{"compound": "rock-salt MgSe", "space_group": "Fm-3m", "method": "r²SCAN+rVV10", "total magnetic moment [μB/formula unit]": 0.00}
{"compound": "MgY2CrB", "space_group": "P4/mmm, no. 123", "method": "DFT-r2SCAN", "remark": "another spin order may be lower", "total magnetic moment [μB/formula unit]": 2.75}
{"compound": "Sr3Cr2O6", "space_group": "I4/mmm, no. 139", "method": "DFT-PBEsol", "remark": "other calculations of this phase find no net moment", "total magnetic moment [μB/formula unit]": 5.77}
{"compound": "CrPt4Ni3", "space_group": "I4/mmm, no. 139", "method": "HISS", "total magnetic moment [μB/formula unit]": 7.62}
{"compound": "Cs3MnCl5", "space_group": "I4/mcm, no. 140", "method": "r²SCAN+U+rVV10", "remark": "the magnetic order is undecided", "total magnetic moment [μB/formula unit]": 0.00}
{"compound": "ScMnPb", "space_group": "P4/nmm, no. 129", "method": "HISS", "remark": "another spin order may be lower", "total magnetic moment [μB/formula unit]": 3.89}
{"compound": "KU2Te6", "space_group": "Immm", "method": "DFT (LDA)", "remark": "another spin order may be lower", "total magnetic moment [μB/formula unit]": 3.65}
{"compound": "B22P3SeS3", "space_group": "P-3m1, no. 164", "method": "DFT-r2SCAN", "total magnetic moment [μB/formula unit]": 0.00}
{"compound": "BaAu3Ga2", "space_group": "Cmcm, no. 63", "method": "DFT-r2SCAN", "total magnetic moment [μB/formula unit]": 0.00}
{"compound": "RbCr5S8", "space_group": "C2/m, no. 12", "method": "DFT-r2SCAN", "total magnetic moment [μB/formula unit]": 0.00}
{"compound": "strontium pyrotantalate", "space_group": "Cmcm, no. 63", "method": "r²SCAN+rVV10", "total magnetic moment [μB/formula unit]": 0.00}
{"compound": "Zr3TiPb2O4", "space_group": "Amm2", "method": "DFT-HSE06", "remark": "another spin order may be lower", "total magnetic moment [μB/formula unit]": 1.83}
{"compound": "defect chalcopyrite CdGa2S4", "space_group": "I-4", "method": "DFT-HSE06", "total magnetic moment [μB/formula unit]": 0.00}
{"compound": "HfNbVWO8", "space_group": "Pmmm, no. 47", "method": "DFT-PBEsol", "remark": "another spin order may be lower", "total magnetic moment [μB/formula unit]": 2.14}
{"compound": "Fe3Pd4", "space_group": "C2/m, no. 12", "method": "PBEsol+SOC", "total magnetic moment [μB/formula unit]": 10.06}
{"compound": "Mg3FeO4", "space_group": "Pm-3m", "method": "r²SCAN+U", "total magnetic moment [μB/formula unit]": 0.00}